First-principles data

According to r²SCAN+rVV10, PdNaCsP2 [Cmcm, orthorhombic] has a cell volume (20 atoms) of 496.8 Å³.
At the DFT-PBE level, HZn2PO5 [P-1, triclinic] shows a cell volume of 197.9 Å³ and a number of atoms in the cell of 18.
At the PET-OMAD-S (machine-learned potential) level, WAlO4 [P21/c] shows a cell volume (Z = 2) of 121.8 Å³.
At the DFT (r2SCAN) level, AgAcSe2 [P21/c, monoclinic] shows a cell volume of 435.2 Å³ and a number of atoms in the cell of 16.
According to r²SCAN+rVV10, Rh2OS2 [P21/c, monoclinic] has a cell volume (20 atoms) of 273.6 Å³ and a volume per atom of 13.68 Å³.
According to DFT-PBE, Al4Eu [I4/mmm, tetragonal] has a cell volume (10 atoms) of 210.7 Å³ and a volume per atom of 21.07 Å³.
According to r²SCAN+rVV10, Cr2MnMo3V6 [Cmmm, orthorhombic] has a cell volume of 313.8 Å³ and a number of atoms in the cell of 24.
According to DFT (r2SCAN), diamond-cubic germanium [Fd-3m, cubic] has a cell volume of 182.7 Å³ and a number of atoms in the cell of 8.
At the MACE-MPA-0 (machine-learned potential) level, In2PAs [R3m, rhombohedral] shows a cell volume (hexagonal axes) of 337.1 Å³ and a number of formula units Z of 3.
According to PBE+D3(BJ), chromium trioxide [Ama2, orthorhombic] has a cell volume of 233.1 Å³ and a number of formula units Z of 4.
According to DFT (r2SCAN), MgAu2SnS4 [P-42m] has a cell volume (Z = 1) of 187.0 Å³.
According to hybrid DFT (HSE06), V3Te4 [P63/m, hexagonal] has a cell volume of 319.8 Å³ and a number of formula units Z of 2.
At the DFT-PBEsol level, AlGa4N5 [R-3m, rhombohedral] shows a cell volume (hexagonal axes, 30 atoms) of 275.6 Å³.
According to DFT-PBEsol, calcium fluoride [P42/mnm, tetragonal] has a cell volume of 94.11 Å³ and a number of atoms in the cell of 6.
According to DFT (r2SCAN), SnCo [P63/mmc, hexagonal] has a cell volume (Z = 2) of 69.20 Å³ and a volume per atom of 17.30 Å³.
At the DFT-PBE level, Au2TlBi [P-6m2] shows a cell volume (Z = 1) of 104.0 Å³.
At the r²SCAN+rVV10 level, GaRu4Ge3 [P4/mmm, tetragonal] shows a cell volume of 107.6 Å³ and a number of atoms in the cell of 8.
At the DFT (r2SCAN) level, HfZrMo2 [Fm-3m] shows a cell volume of 293.6 Å³ and a number of formula units Z of 4.
According to DFT-PBEsol, YZrTiNi9 [R3m] has a cell volume (hexagonal axes) of 461.5 Å³ and a number of formula units Z of 3.
At the BLYP level, platinum [Fm-3m, cubic] shows a cell volume (4 atoms) of 66.25 Å³.
At the optB88-vdW level, Ir7W [Fm-3m, cubic] shows a cell volume (32 atoms) of 471.5 Å³.
At the r²SCAN+rVV10 level, Ba3Ag2Si2Te8 [I-42d] shows a cell volume of 4110 Å³ and a number of atoms in the cell of 120.
According to DFT-PBE, Ti2CaBaO6 [Amm2, orthorhombic] has a cell volume of 252.4 Å³ and a number of atoms in the cell of 20.
At the r²SCAN-L level, Ba2TlCsBr6 [R3, rhombohedral] shows a cell volume (hexagonal axes) of 1340 Å³, a number of formula units Z of 3 and a volume per atom of 44.66 Å³.
At the hybrid DFT (HSE06) level, ScLu3La4O12 [P-1, triclinic] shows a cell volume of 286.5 Å³ and a number of formula units Z of 1.
At the PBEsol+U level, yttrium oxyfluoride [P4/nmm, tetragonal] shows a cell volume (6 atoms) of 68.64 Å³.
At the r²SCAN+rVV10 level, tantalum triselenide [P21/m, monoclinic] shows a cell volume (16 atoms) of 349.6 Å³.
According to MACE-MPA-0 (machine-learned potential), Nb2Ta3C5 [C2/m, monoclinic] has a cell volume (20 atoms) of 225.9 Å³.
According to optB86b-vdW, PdTa2 [I4/mcm, tetragonal] has a cell volume (12 atoms) of 207.0 Å³ and a volume per atom of 17.25 Å³.
At the BEEF-vdW level, α-beryllium hydride shows a cell volume of 306.4 Å³, a number of atoms in the cell of 36 and a volume per atom of 8.510 Å³.
At the DFT (r2SCAN) level, Sn2Mn4Ba [P42/mnm, tetragonal] shows a cell volume of 323.4 Å³ and a number of formula units Z of 2.
At the DFT (r2SCAN) level, ZnAg4Sr2 [P21/m, monoclinic] shows a cell volume of 341.6 Å³ and a number of formula units Z of 2.